Simulation summary

compound  space group  system  functional  remark  defect formation energy at the valence band maximum (q = +1) [eV]  defect formation energy at the valence band maximum (q = 0) [eV]  defect formation energy at the valence band maximum (q = -1) [eV]  defect formation energy at the valence band maximum (q = -2) [eV]  defect formation energy at the valence band maximum (q = -3) [eV]
AgZn2GaSe4  I-42m, No. 121  gallium vacancy (V_Ga), at the chemical potential limit most favorable to the defect  r2SCAN with HSE06 band edges  further charges may be stable  1.69  2.10  2.71  3.85  5.47